Computed values

Q: What does r2SCAN+U give for NaMnVO4 [Pnma]?
A: The mean Mn spin moment together with the spin it induces in its surroundings is 5 μB.